We ran r²SCAN on YIn4 (space group Imma) and found that its per-atom electron population of the occupied Y(4d) states is 2.3, its occupied Y 4d band centre relative to EF is -2.25 eV, its per-atom electron population of the occupied In(5s) states is 1.1, its occupied In 5s band centre relative to EF is -5.41 eV, its per-atom electron population of the occupied In(5p) states is 1.9 and its occupied In 5p band centre relative to EF is -3.35 eV.
When YPd14Sb (space group P4/mmm) is calculated with r²SCAN, the per-atom electron population of the occupied Sb(5p) states is 3.1 and the occupied Sb 5p band centre relative to EF is -4.78 eV.
When SrCoO3 (strontium cobaltite) (space group Cmc2_1) is calculated with r2SCAN+U, the per-atom electron population of the occupied Co(3d) states is 6.8, the occupied Co 3d band centre relative to EF is -5.00 eV, the per-atom electron population of the occupied O(2p) states is 5.1 and the occupied O 2p band centre relative to EF is -2.54 eV.
When BaZnGa2 (space group R-3m) is calculated with r²SCAN, the per-atom electron population of the occupied Ba(5p) states is 5.9, the occupied Ba 5p band centre relative to EF is -13.73 eV, the per-atom electron population of the occupied Zn(3d) states is 9.9, the occupied Zn 3d band centre relative to EF is -7.59 eV, the per-atom electron population of the occupied Ga(4s) states is 1.5 and the occupied Ga 4s band centre relative to EF is -5.72 eV.